First-principles data

We ran r2SCAN+rVV10 shifted to the HSE06 gap on monoclinic C12H16ClN (P21) and found that its refractive index n along [010] at λ = 589 nm is 1.60, its index of refraction at 48° to the a-axis for a wavelength of 589 nm is 1.65 and its n(589 nm) at 31° from c is 1.81.

We ran r2SCAN+D3(BJ) on rhombohedral WSTe (R3m) (+2% (0001) biaxial strain) and found that its ΔE vs. the undeformed cell is 11.36 meV/atom and its ⟨σ_∥⟩ (tension positive) is 4.092 GPa.

When trigonal Y2Ca (P-3m1) is calculated with r²SCAN, the reflectivity at 450 nm is 51 %, the reflectivity at 550 nm is 55 %, the reflectivity at 633 nm is 55 % and the reflectivity at 650 nm is 56 %.

When Cl on O's site in CsOH·3H2O (P21/c) (site 4e at 0.0 0.71 0.1) is calculated with r2SCAN+rVV10 with HSE06 band edges, the E(-/+) - E_VBM is 4.21 eV and the E_CBM - E(-/+) is 2.30 eV.

When orthorhombic AlGa2In3Sb6 (C222) is calculated with GGA-PBEsol, the Debye temperature from elastic constants is 222.3 K.

We ran r2SCAN+rVV10 on monoclinic La6Sb3P2Se (C2/m) and found that its second-order elastic constant C11 is 150 GPa, its second-order elastic constant C12 is 24.4 GPa, its second-order elastic constant C13 is 26.1 GPa, its second-order elastic constant C22 is 115 GPa, its second-order elastic constant C23 is 60.9 GPa and its second-order elastic constant C33 is 112 GPa.

When hexagonal Zr2Se (P63/mmc) is calculated with r²SCAN, the second-order elastic constant C11 is 154 GPa, the second-order elastic constant C12 is 79.9 GPa, the second-order elastic constant C13 is 79.9 GPa, the second-order elastic constant C33 is 240 GPa and the second-order elastic constant C44 is 79.5 GPa.

When Mg2SiB2 (P-6m2) is calculated with r²SCAN, the shear modulus μ is 80 GPa and the Young's modulus is 193 GPa.